Calculated properties

When MnAu3Al2 [C2/m] is calculated with PBEsol+DMFT (remark: not the ground state), the largest screened d-shell local moment in the paramagnetic phase is 3.676 μ_B and the largest instantaneous d-shell moment m_inst is 3.784 μ_B.

We ran r2SCAN on tetragonal cesium platinum fluoride Cs2PtF5 [P4/mmm] and found that its energy above the hull (EAH) is 68 meV atom⁻¹, its cohesive energy of the solid is 3.75 eV per atom and its calculated density is 5.17 g/cm³.

When NaLu(CO3)2 [C2/c] is calculated with r2SCAN, the splitting of the top two valence bands is 0.00 eV.

When a randomly substituted solid solution of Sr2Cu0.75Pd0.25O3 [Immm] is calculated with r2SCAN, the average Cu–O nearest-neighbor distance is 1.95 Å and the average Pd–O nearest-neighbor distance is 2.03 Å.

We ran r2SCAN+SOC on orthorhombic intermetallic MnNi5 [Amm2] and found that its spin magnetization is 1.24 T.

We ran r2SCAN on monoclinic KYbSiS4 [P21] (absolute temperature 600 K) and found that its ω at 50% κ_ph accumulation is 31 1/cm and its ω at 90% κ_ph accumulation is 62 1/cm.

When orthorhombic intermetallic NbRh [Pmma] is calculated with PBEsol+SOC, the N(E) within ~0.2 eV of E_F is 1.017 states/eV per atom.

When hexagonal copper arsenide Cu5As [P-62m] is calculated with r2SCAN, the resistivity–mean free path product along the worst axis is 10.8 ×10⁻¹⁶ Ω m².